First-principles data

r2SCAN with HSE06 band edges gives the Te self-interstitial in rhombohedral Sc$_{6}$TeO$_{12}$ (space group R$\bar{3}$, no. 148) (remark: further charges may be stable) a (+6/+4) defect level above the top of the valence band of 2.02 eV, a (+6/+4) defect level below the bottom of the conduction band of 3.39 eV, a (+4/+2) defect level above the top of the valence band of 2.48 eV and a (+4/+2) defect level below the bottom of the conduction band of 2.92 eV.

HSE06 predicts that a Li-on-Zn substitution in monoclinic ordered ZnSnAs$_{0.5}$P$_{1.5}$ (space group C2, no. 5) has a (0/−1) defect level above the top of the valence band of 0.02 eV and a (0/−1) defect level below the bottom of the conduction band of 1.37 eV.

r2SCAN with HSE06 band edges predicts that interstitial Al in SrAl2O4 (space group P21) (remark: further charges may be stable) has a (+3/+1) defect level above the top of the valence band of 3.96 eV and a (+3/+1) defect level below the bottom of the conduction band of 1.99 eV.

r2SCAN+rVV10 with HSE06 band edges gives N vacancy in C16H12N2O8 (space group P-1) (site 2i at 0.23 0.19 0.63) a (0/−1) defect level above the top of the valence band of 2.90 eV and a (0/−1) defect level below the bottom of the conduction band of 0.35 eV.